{"compound": "carborundum (SiC)", "system": "vacancy-mediated B diffusion on the Si sublattice, 3C, neutral charge state, unpaired electrons: 1", "method": "HSE06", "remark": "this method missed its lab check", "three-dimensional diffusion barrier [eV]": 7.65}
{"compound": "orthorhombic copper silver sulfide (AgCuS)", "space_group": "Pnma", "system": "Ag_i migration, ion charge: 1, path: the easiest", "method": "HSE06 on a learned potential's paths", "migration energy [eV]": 0.03}
{"compound": "gallium mononitride (GaN)", "system": "As_i migration, wurtzite, 3+ charge state", "method": "RPA+ on r2SCAN's orbitals", "remark": "this method missed its lab check", "migration energy within the (0 0 1) plane [eV]": 1.08}
{"compound": "monoclinic aluminum(III) oxide (Al2O3)", "space_group": "C2/m", "system": "Ar_i migration, θ-phase, neutral charge state", "method": "r2SCAN", "Em along [0 1 0] [eV]": 0.36, "upper limit on E_mig for (1 0 0) in-plane diffusion [eV]": 3.20, "upper bound on the 3D migration barrier [eV]": 3.25}
{"compound": "MgO", "space_group": "Fm-3m", "system": "Be migration by the interstitial mechanism, rock-salt, charge +2", "method": "HSE06", "three-dimensional migration energy [eV]": 2.27}
{"compound": "moly disulfide (MoS2)", "system": "vacancy-mediated N diffusion on the S sublattice, bulk 2H, 1- charge state, unpaired electrons: 2", "method": "r2SCAN", "remark": "this method missed its lab check", "migration energy within the (0 0 1) plane [eV]": 2.65}